DFT results

Task: estimate the r2SCAN, for the best-conducting or the mean polarisation result for rhombohedral potassium molybdenum germanide K₂MoGe₂ [R3̄] (wavelength: 555, thickness: 200) (remark: above a zero of ε1 at 0.61 eV that is too damped to count).
Answer: energy of the lowest plasmon for the best-conducting or the mean polarisation 11.77 eV

Q: What does r2SCAN, for the best-conducting or the mean polarisation give for cubic molybdenum iridium silicide Mo₆IrSi [Pm3̄] (wavelength: 633, thickness: 10)?
A: The energy of the lowest plasmon for the best-conducting or the mean polarisation is 18.10 eV.

Q: What does r2SCAN, for the best-conducting or the mean polarisation give for tetragonal Mo₅Si₃ [I4/mcm] (remark: above a zero of ε1 at 0.50 eV that is too damped to count)?
A: The energy of the lowest plasmon for the best-conducting or the mean polarisation is 22.69 eV.

Q: What does r2SCAN, for the best-conducting or the mean polarisation give for orthorhombic zirconium rhodium germanide Zr₃Rh₄Ge₄ [Immm] (wavelength: 633, thickness: 10)?
A: The energy of the lowest plasmon for the best-conducting or the mean polarisation is 20.48 eV.

Q: What does r2SCAN, for the best-conducting or the mean polarisation give for cubic TiRh₇ intermetallic [Fm3̄m]?
A: The energy of the lowest plasmon for the best-conducting or the mean polarisation is 9.50 eV.

Q: What does r2SCAN, for the best-conducting or the mean polarisation give for tetragonal SrZnBi₂ intermetallic [I4/mmm] (remark: above a zero of ε1 at 1.56 eV that is too damped to count)?
A: The energy of the lowest plasmon for the best-conducting or the mean polarisation is 12.46 eV.

Task: estimate the r2SCAN, for the best-conducting or the mean polarisation result for orthorhombic NiHgIn₄ intermetallic [Cmmm].
Answer: energy of the lowest plasmon for the best-conducting or the mean polarisation 11.75 eV

Q: What does r2SCAN, for the best-conducting or the mean polarisation give for LiZrCu4 [F-43m]?
A: The energy of the lowest plasmon for the best-conducting or the mean polarisation is 10.13 eV.

Task: estimate the r2SCAN, for the best-conducting or the mean polarisation result for LiAuSb [F-43m].
Answer: energy of the lowest plasmon for the best-conducting or the mean polarisation 2.48 eV

Q: What does r2SCAN, for the best-conducting or the mean polarisation give for orthorhombic Na₅Li₂Hg intermetallic [Pmma]?
A: The energy of the lowest plasmon for the best-conducting or the mean polarisation is 6.86 eV.

Q: What does r2SCAN, for the best-conducting or the mean polarisation give for orthorhombic NaPdSn intermetallic [Pnma]?
A: The energy of the lowest plasmon for the best-conducting or the mean polarisation is 10.86 eV.

Task: estimate the PBEsol, for the best-conducting or the mean polarisation result for cubic palladium aluminum silicide Pd₄Al₅Si₃ [P4̄3m] (wavelength: 585, thickness: 10).
Answer: energy of the lowest plasmon for the best-conducting or the mean polarisation 2.15 eV

Q: What does r2SCAN, for the best-conducting or the mean polarisation give for rhombohedral potassium molybdenum sulfide KMo₆S₈ [R3̄] (wavelength: 633, thickness: 10) (remark: above a zero of ε1 at 0.68 eV that is too damped to count)?
A: The energy of the lowest plasmon for the best-conducting or the mean polarisation is 20.31 eV.

Q: What does r2SCAN+rVV10, for the best-conducting or the mean polarisation give for tetragonal Li₃Pt₂Bi₂ intermetallic [P4̄m2] (remark: above a zero of ε1 at 2.47 eV that is too damped to count)?
A: The energy of the lowest plasmon for the best-conducting or the mean polarisation is 13.79 eV.

Q: What does r2SCAN, for the best-conducting or the mean polarisation give for trigonal LiCuAl intermetallic [P3m1]?
A: The energy of the lowest plasmon for the best-conducting or the mean polarisation is 14.57 eV.

Task: estimate the r2SCAN, for the best-conducting or the mean polarisation result for RbHg2 [Imma].
Answer: energy of the lowest plasmon for the best-conducting or the mean polarisation 1.91 eV

Q: What does r2SCAN, for the best-conducting or the mean polarisation give for trigonal Pd₂Sb₂S₅ [P3̄m1]?
A: The energy of the lowest plasmon for the best-conducting or the mean polarisation is 8.88 eV.

Q: What does r2SCAN+rVV10, for the best-conducting or the mean polarisation give for hexagonal calcium platinum phosphide CaPtP [P6₃/mmc]?
A: The energy of the lowest plasmon for the best-conducting or the mean polarisation is 16.07 eV.

Task: estimate the r2SCAN, for the best-conducting or the mean polarisation result for CsCl-type CdY (remark: above a zero of ε1 at 0.86 eV that is too damped to count).
Answer: energy of the lowest plasmon for the best-conducting or the mean polarisation 12.18 eV

Q: What does r2SCAN+rVV10, for the best-conducting or the mean polarisation give for tetragonal thallium telluride TlTe₂ [I4/mmm] (wavelength: 633, thickness: 10)?
A: The energy of the lowest plasmon for the best-conducting or the mean polarisation is 2.90 eV.

Q: What does PBEsol, for the best-conducting or the mean polarisation give for Zr2SeS2 [C2/m] (wavelength: 633, thickness: 200) (remark: above a zero of ε1 at 1.96 eV that is too damped to count)?
A: The energy of the lowest plasmon for the best-conducting or the mean polarisation is 19.48 eV.

Task: estimate the PBEsol, for the best-conducting or the mean polarisation result for orthorhombic sodium platinum boride Na₃Pt₄B₂ [Amm2] (wavelength: 633, thickness: 10).
Answer: energy of the lowest plasmon for the best-conducting or the mean polarisation 0.79 eV

Q: What does r2SCAN+rVV10, for the best-conducting or the mean polarisation give for tetragonal Hg₂Cd intermetallic [I4/mmm]?
A: The energy of the lowest plasmon for the best-conducting or the mean polarisation is 7.20 eV.

Task: estimate the r2SCAN, for the best-conducting or the mean polarisation result for tetragonal niobium oxide NbO₂ [I4₁/amd].
Answer: energy of the lowest plasmon for the best-conducting or the mean polarisation 2.66 eV

Task: estimate the r2SCAN, for the best-conducting or the mean polarisation result for RaAu [Pm-3m].
Answer: energy of the lowest plasmon for the best-conducting or the mean polarisation 2.57 eV

Q: What does r2SCAN, for the best-conducting or the mean polarisation give for cubic sodium palladium antimonide NaPdSb [F4̄3m] (remark: above a zero of ε1 at 3.03 eV that is too damped to count)?
A: The energy of the lowest plasmon for the best-conducting or the mean polarisation is 12.50 eV.

Q: What does r2SCAN, for the best-conducting or the mean polarisation give for rhombohedral thallium promethium iodide TlPm₂I₂ [R3̄m] (remark: above a zero of ε1 at 0.49 eV that is too damped to count)?
A: The energy of the lowest plasmon for the best-conducting or the mean polarisation is 14.99 eV.

Task: estimate the r2SCAN, for the best-conducting or the mean polarisation result for tetragonal ScMg₂Al intermetallic [P4/mmm].
Answer: energy of the lowest plasmon for the best-conducting or the mean polarisation 12.98 eV

Task: estimate the r2SCAN, for the best-conducting or the mean polarisation result for monoclinic CsRbAu intermetallic [C2/m] (remark: above a zero of ε1 at 1.81 eV that is too damped to count).
Answer: energy of the lowest plasmon for the best-conducting or the mean polarisation 4.49 eV

Q: What does r2SCAN+rVV10, for the best-conducting or the mean polarisation give for Li4RhH4 [I4/m]?
A: The energy of the lowest plasmon for the best-conducting or the mean polarisation is 2.84 eV.

Task: estimate the r2SCAN+rVV10, for the best-conducting or the mean polarisation result for trigonal magnesium indium aluminum carbide Mg₃In₅Al₄C₄ [P3̄m1] (wavelength: 633, thickness: 10).
Answer: energy of the lowest plasmon for the best-conducting or the mean polarisation 15.26 eV

Q: What does r2SCAN, for the best-conducting or the mean polarisation give for CaPd2Zn2 [I4/mmm]?
A: The energy of the lowest plasmon for the best-conducting or the mean polarisation is 6.91 eV.